Simulation summary

- Rb2Ge2Se5 (No. 14), keeping the K2Ge2Se5 lattice: HSE06 calculated electronic band gap 2.9 eV
- SbNSe (P21/c): r²SCAN+rVV10 calculated electronic band gap 1.4 eV
- Cu3SnP7 (No. 11): HSE06 calculated electronic band gap 1.1 eV
- SrTlO6I (No. 149), uniaxial [1-100] strain of -2%: DD-r²SCANH calculated electronic band gap 4.6 eV